First-principles data

1. TiN (001) on YF3 (010) (β-YF3 type): r2SCAN+rVV10 (remark: this method failed a lab check: a work of adhesion's change between two substrates) separation work 0.46 J m⁻², adhesion energy Wad (capped at twice the metal's surface energy) 0.46 J m⁻², angle of contact 138 deg